Computed values

ZrTa2 (space group Fd-3m) / r2SCAN meta-GGA / site-resolved magnetic moment (Zr) 0.31 μ_B / site-resolved magnetic moment (Ta) 0.09 μ_B
tetragonal Rb<sub>2</sub>NbO<sub>3</sub>F (space group I4mm) / vdW-DF3-opt1 / cell volume per atom 16.2 Å³/atom
P-3m1 ZrTe2(0001) on I-42m Ag2BaGeS4(100) / r2SCAN+rVV10 with HSE06 band edges (remark: this method failed a lab check: a barrier's change between two metals on one substrate) / Schottky barrier Φ<sub>n</sub> 1.21 eV / Schottky barrier Φ<sub>p</sub> 0.42 eV
tetragonal Sc<sub>2</sub>MnGa<sub>5</sub> (space group I4/mmm) / r2SCAN meta-GGA / 11 component of the elastic stiffness tensor in Voigt notation 163 GPa / 12 component of the elastic stiffness tensor in Voigt notation 39.8 GPa / 13 component of the elastic stiffness tensor in Voigt notation 49.5 GPa / 33 component of the elastic stiffness tensor in Voigt notation 173 GPa / 44 component of the elastic stiffness tensor in Voigt notation 63.2 GPa / 66 component of the elastic stiffness tensor in Voigt notation 61.2 GPa
tetragonal La<sub>5</sub>SnSb<sub>4</sub> (space group I4/m) / r2SCAN+rVV10 / EFG V<sub>zz</sub> (Sn) 4.81 ×10²¹ V/m² / EFG asymmetry parameter η at the Sn site 0.00 / EFG V<sub>zz</sub> (Sb) 0.75 ×10²¹ V/m² / EFG asymmetry parameter η at the Sb site 0.02 / magnitude of C<sub>Q</sub>(Sb) 9.85 MHz / highest pure quadrupole resonance frequency of antimony 2.95 MHz
orthorhombic LaGaTe<sub>2</sub> (space group Cmcm), elements: metals / r2SCAN meta-GGA / formation energy of the most stable exchange antisite pair 2.15 eV
tetragonal TcAuAl<sub>2</sub> (space group P4/mmm) / r2SCAN meta-GGA / Fermi-level DOS including spin-orbit effects 0.21 per eV per atom
rhombohedral ZnMnF<sub>6</sub> (space group R-3), 300 K / r2SCAN+U / third-order anharmonic force in classically sampled thermal configurations as a percent of the harmonic force 17 / four-phonon scattering as a percentage of all scattering of heat-carrying phonons 12 / percentage contribution of tunneling to thermal conductivity 6
trigonal CaBr<sub>2</sub>·6H<sub>2</sub>O (space group P321), N substituting for O (N<sub>O</sub>), at (0.3, 0, 0) on a 3e lattice site / HSE06 hybrid DFT (remark: further charges may be stable) / transition level (+1/-1) above E<sub>v</sub> 1.61 eV / transition level (+1/-1) below E<sub>c</sub> 3.76 eV
Fe2CoZnN (space group P4/mmm) / r2SCAN meta-GGA (remark: metallic, and in good metals electrons carry most of the heat) / K/μ 2.22 / longitudinal wave velocity 6.37 km/s / transverse sound velocity 3.38 km/s / average sound velocity 3.78 km/s / Debye characteristic temperature 510 K / minimum lattice thermal conductivity κ<sub>min</sub> 1.5 W/m-K
cubic Zn<sub>4</sub>P<sub>6</sub>N<sub>12</sub>S (space group I-43m), Al substituting for Zn (Al<sub>Zn</sub>) / r2SCAN with HSE06 band edges / zero-phonon transition energy for hole capture by the q = 0 defect 4.97 eV / E<sub>rel</sub> (h⁺ capture at q = 0) 1.38 eV / average vibrational quantum for hole capture by a center of charge 0 48 meV / lower limit on the Huang–Rhys factor for hole capture by a center of charge 0 28.8 / ΔE<sub>b</sub> (classical, nonradiative hole capture, q = 0) 2.34 eV / peak emission energy E<sub>em</sub> for hole capture at charge 0 (if radiative) 3.59 eV
CuFeCr4S8 (space group F-43m), (311) surface, ending in S (out of 3 S) over Cr, 3 S, S and Cu, from the bulk band edges / r2SCAN meta-GGA / surface ionization energy 5.85 eV
tetragonal ZrGaGe<sub>2</sub> (space group I4/mmm) / DFT (PBEsol) (remark: without LO-TO splitting) / top zone-centre optical mode 204 cm-1
rhombohedral GdSc<sub>3</sub>(BO<sub>3</sub>)<sub>4</sub> (space group R32) / r2SCAN meta-GGA / energy above the convex hull 8 meV/atom / cohesive energy E<sub>c</sub> 7.02 eV per atom / crystal density 4.03 g/cm^3
BaLuCuFeO5 (space group P4mm) / r2SCAN+U / mean net atomic charge of Ba from Bader analysis 1.57 e / mean net atomic charge of Lu from Bader analysis 2.23 e / mean net atomic charge of Cu from Bader analysis 1.10 e / mean net atomic charge of Fe from Bader analysis 1.79 e / mean net atomic charge of O from Bader analysis -1.34 e
monoclinic CaCu<sub>2</sub> (space group C2/m) / r2SCAN meta-GGA / real part of the dielectric function at 633 nm -7.3 / imaginary part of the dielectric function at 633 nm 7.4
monoclinic SrSnV<sub>2</sub>O<sub>8</sub> (space group C2/c), vanadium-site vacancy (v<sub>V</sub>), growth conditions giving the lowest defect formation energy / r2SCAN with HSE06 band edges / defect formation energy at the valence band maximum (q = -4) 20.61 eV / defect formation energy at the valence band maximum (q = -5) 24.38 eV
cubic InAu (space group Pm-3m) / OFR2 / near-Fermi-level density of states (DOS, window half-width ≈ 0.4 eV) 0.395 states/eV per atom / enthalpy of mixing ΔH<sub>mix</sub> with respect to pure Im-3m gold and Im-3m indium -131.0 meV/atom
orthorhombic TiRhGe (space group Pnma) / r2SCAN meta-GGA / n(Ti 3d) per atom summed over filled states 2.8 / centre of gravity of the occupied Ti 3d states with respect to the Fermi energy -1.88 eV / n(Rh 4d) per atom summed over filled states 8.3 / centre of gravity of the occupied Rh 4d states with respect to the Fermi energy -3.15 eV / n(Ge 4s) per atom summed over filled states 1.4 / centre of gravity of the occupied Ge 4s states with respect to the Fermi energy -9.65 eV
monoclinic Ba<sub>2</sub>Cd<sub>2</sub>As<sub>3</sub> (space group C2/m) / r2SCAN + SOC (remark: The undoped crystal's own electrons and holes change the coefficient by 10 μV/K or more up to 10¹⁹ per cm³ at 600 K and up to 10¹⁹ at 900 K, and the second set's often at heavier doping and lower temperature too. Those values, of which some even have their sign reversed, hang on the gap, and on giving electrons and holes the same relaxation time. r2SCAN usually makes a gap too narrow. HSE06 gives these bands a gap of 0.65 eV) / relaxation-time-normalized electrical conductivity of the undoped crystal along its most conductive axis at 300 K 0.0051 ×10¹⁸ per Ω m s / relaxation-time-normalized electrical conductivity of the undoped crystal along its most conductive axis at 600 K 0.36 ×10¹⁸ per Ω m s / relaxation-time-normalized electrical conductivity of the undoped crystal along its most conductive axis at 900 K 1.7 ×10¹⁸ per Ω m s / second-largest principal value of intrinsic σ/τ at 300 K 0.0033 ×10¹⁸ per Ω m s / second-largest principal value of intrinsic σ/τ at 600 K 0.22 ×10¹⁸ per Ω m s / second-largest principal value of intrinsic σ/τ at 900 K 1.0 ×10¹⁸ per Ω m s
RbNbCl6 (space group C2/c) / r2SCAN+rVV10 / 44 component of the elastic stiffness tensor in Voigt notation 8.5 GPa / 55 component of the elastic stiffness tensor in Voigt notation 8.5 GPa / 66 component of the elastic stiffness tensor in Voigt notation 8.4 GPa / 15 component of the elastic stiffness tensor in Voigt notation -1.1 GPa / 25 component of the elastic stiffness tensor in Voigt notation 0.9 GPa / 35 component of the elastic stiffness tensor in Voigt notation 1.3 GPa
Ba3Al4O9 (space group P-1), Al vacancy, site 2i at 0.41 0.18 0.81, in the growth that favours it most / r2SCAN with HSE06 band edges (remark: further charges may be stable) / defect formation energy at the valence band maximum (q = +2) 3.62 eV / defect formation energy at the valence band maximum (q = +1) 4.27 eV / defect formation energy at the valence band maximum (q = 0) 5.37 eV / defect formation energy at the valence band maximum (q = -1) 6.83 eV / defect formation energy at the valence band maximum (q = -2) 9.23 eV / defect formation energy at the valence band maximum (q = -3) 11.68 eV
tetragonal Sc<sub>5</sub>Bi<sub>4</sub>Se (space group I4/mmm) / r2SCAN meta-GGA / intraband plasma frequency Ω<sub>p</sub> 2.6 eV / rms Fermi velocity 0.48 ×10⁶ m/s / N(E<sub>F</sub>) for both spins 0.29 per eV per atom / electron–phonon mass-enhancement parameter λ 0.37 / transport electron-phonon coupling constant 0.48 / energy below which phonons contribute 50% of the transport coupling constant λ<sub>tr</sub> 9.1 meV
AlB2-type lutetium diboride / r2SCAN meta-GGA / optical reflectivity R at 450 nm 30 % / optical reflectivity R at 550 nm 35 % / optical reflectivity R at 633 nm 35 % / optical reflectivity R at 650 nm 34 %